Simulation summary

r²SCAN run on Sc2Hf4Sn3N3 in C2/c finished: mean Bader basin volume (Sc) = 10.5 Å³, mean Bader basin volume (Hf) = 14.4 Å³, mean Bader basin volume (Sn) = 27.5 Å³, mean Bader basin volume (N) = 13.0 Å³
HSE12 run on monoclinic HfO2 in P21/c, +3% uniaxial strain along [001], other dimensions held finished: calculated band gap = 6.21 eV [experiment: unstrained HfO2 (monoclinic, P21/c): band gap 5.7 eV]
r²SCAN+rVV10 with HSE06 band edges run on SrSb2O6(10-12) (P-31m) deposited on Rh2O3(100) (Pbcn) finished: valence offset (film less substrate) = -2.26 eV, conduction offset (film less substrate) = 0.03 eV
r²SCAN run on CaMg2WN4 in Pmn21, at 600 kelvin finished: frequency below which heat is carried (50%) = 61 cm-1, frequency below which heat is carried (90%) = 203 cm-1
r²SCAN+rVV10 run on amorphous C76O10Si14 (2.637 g/cm3) (remark: a learned potential made the glass) finished: harmonic heat capacity (500 K) = 1.13 J/(g K), harmonic heat capacity (600 K) = 1.26 J/(g K)
r²SCAN run on MnRhZn2 in Fm-3m finished: shear modulus = 55.4 GPa, Young's modulus = 147 GPa, Poisson ratio = 0.33, density = 8.80 g/cm³, hydrostatic bulk modulus = 146 GPa, universal anisotropy index = 6.3
PBEsol+DMFT run on Mn4Fe2AlGa in Pmmm, superlattice, 2/2 stacking finished: largest lasting moment of a d shell in the paramagnet = 2.031 μB, largest instantaneous moment of a d shell = 2.715 μB
r²SCAN run on Mo15S19(10-10) surface in P63/m finished: adsorption energy of whole H2O in r2SCAN = -0.97 eV
r²SCAN+U run on MnGaTaO6 in P42nm finished: field gradient Vzz (Mn) = -0.53 ×10²¹ V/m², field gradient's asymmetry (Mn) = 0.13, quadrupole coupling size (Mn) = 4.23 MHz, highest NQR line (Mn) = 1.26 MHz, field gradient Vzz (Ga) = -1.57 ×10²¹ V/m², field gradient's asymmetry (Ga) = 0.31
HSE06 + spin-orbit coupling run on chalcopyrite-type zinc silicon phosphide, valence-band holes finished: highest power factor over relaxation time (300 K) = 16 ×10¹⁰ W/(m K² s), highest power factor over relaxation time (600 K) = 50 ×10¹⁰ W/(m K² s), highest power factor over relaxation time (900 K) = 87 ×10¹⁰ W/(m K² s)
r²SCAN run on ZnFe5O8 in F-43m finished: magnetic moment = 1.00 μB/atom [experiment: Zn0.5Fe2.5O4 (alloy, spinel, Fd-3m): saturation moment per atom 0.829 μB]
HSE06 run on BaTb2PdO5 in P4/mbm (remark: 4f levels left out) finished: calculated band gap = 3.93 eV
HSE06 run on CrTiO4 in C2/m finished: calculated least direct gap = 2.24 eV
PBEsol run on ScGaAlN3 in Imm2, uniaxial strain ε = -0.75% along [010] finished: energy relative to the unstrained cell = 0.489 meV/atom, uniaxial stress, positive in tension = -2.054 GPa
r²SCAN+rVV10 run on K3Pu2ZrSe6 in C2/m finished: states at the Fermi level per eV per atom of its element (Pu 6d) = 0.19, states at the Fermi level per eV per atom of its element (Pu 5f) = 1.76, states at the Fermi level per eV per atom of its element (Zr 4d) = 1.21, states at the Fermi level per eV per atom of its element (Se 4p) = 0.041
HSE06 run on C10H21NO7 in P21 finished: calculated band gap = 6.51 eV
r²SCAN + spin-orbit coupling run on SeS2 (selenium disulfide) in P1, electron carriers finished: highest power factor over relaxation time (with a coefficient of at least 100 microvolt per K, 300 K) = 6.1 ×10¹⁰ W/(m K² s)
HSE06 run on CaRhF6 in C2/m finished: sizes of the largest moments within atomic spheres (Rh) = 0.62 μB
LDA run on CsKAgSb in P21/m, neutral Sb vacancy, 32-atom host supercell (remark: doubtful) finished: net spin moment of the cell = 0.241 μB, largest spin moment on one atom = 0.008 μB
r²SCAN + spin-orbit coupling run on RbYTe2 in P63/mmc finished: undoped carriers of each sign (900 K) = 1.8e+16 per cm³
r²SCAN run on CaP2O6 (calcium metaphosphate) in Cc finished: mean Bader charge (Ca) = 1.70 e, mean Bader charge (P) = 3.89 e, mean Bader charge (O) = -1.58 e
r²SCAN with HSE06 band edges run on AgAuO2 in P21/c, Ni dopant on an Ag site, Δμ from equilibrium with the host's decomposition products finished: formation energy with Fermi level in mid gap = 2.30 eV
r²SCAN run on Ni2Ir in Cmcm finished: bulk modulus = 255 GPa
r²SCAN run on Sr2Ir3PdAs4 in P-4m2 finished: plasma frequency = 3.74 eV, rms Fermi velocity = 5.06 ×10⁵ m/s, resistivity times mean free path = 18.5 ×10⁻¹⁶ Ω m², lowest plasma frequency = 2.02 eV, highest plasma frequency = 4.35 eV, resistivity times mean free path along best axis = 13.8 ×10⁻¹⁶ Ω m²
DSH run on PbO2 in I4/m finished: calculated smallest direct gap = 2.437 eV
r²SCAN run on Hf6AuSb2 in P-62m finished: field gradient Vzz (Sb) = 1.69 ×10²¹ V/m², field gradient's asymmetry (Sb) = 0.00, quadrupole coupling size (Sb) = 22.2 MHz, highest NQR line (Sb) = 6.65 MHz
r²SCAN + spin-orbit coupling run on AlH3 (aluminum hydride) in R-3c, electron carriers finished: Seebeck coefficient at 900 K (doping 1e+18 per cm³) = -504 μV/K, Seebeck coefficient at 900 K (doping 1e+19 per cm³) = -308 μV/K, Seebeck coefficient at 900 K (doping 1e+20 per cm³) = -133 μV/K
r²SCAN+rVV10 with HSE06 band edges run on Ia-3 In2O3(100) on P21/c La2SiO5(100) finished: valence offset (film less substrate) = 0.06 eV, conduction offset (film less substrate) = -3.58 eV
r²SCAN+U run on NaNpP2O7 in C2 finished: field gradient Vzz (Na) = 1.40 ×10²¹ V/m², field gradient's asymmetry (Na) = 0.17, quadrupole coupling size (Na) = 3.51 MHz, highest NQR line (Na) = 1.77 MHz, field gradient Vzz (P) = 6.06 ×10²¹ V/m², field gradient's asymmetry (P) = 0.08
HSE06 run on beta-TaON in P21/c, W on Ta's site finished: emission width at 300 K (hole capture at charge 0) = 0.49 eV
r²SCAN+rVV10 run on Ag2Sn2Te3 in P21/c finished: shear modulus = 10 GPa, Young's modulus = 29 GPa
r²SCAN+U run on monoclinic CuMnO2 finished: magnetic moment = 0.00 μB/atom